First-principles data

Formula	Space group	Case	Functional	Allen-Dynes logarithmic average frequency ω_ln (r2SCAN, any SOC correction included) [meV]	Clean-limit λ_L (r2SCAN, SOC-corrected where applicable) [nm]	r2SCAN superconducting coherence length in the clean limit, including any spin-orbit correction [nm]	r2SCAN Fermi-surface spread of the superconducting gap Δ_k, including any spin-orbit correction [%]	λ⟨ω²⟩ (r2SCAN, with any SOC correction) [meV²]
ScS	P63/mmc	spin-orbit: if heavy	r²SCAN	20.7	60	170	57	303